Task: estimate the DFT-PBEsol result for BeAl2SiN4 (#121).
Answer: conventional cell volume 151.0 Å³ and number of formula units Z 2